Computed values

Bi2TeO6 (space group Cmce), (131) facet, 2 O termination above 3 O by r2SCAN -> filled surface states above valence top 0.20 eV, tensile surface stress averaged over directions 0.6 N/m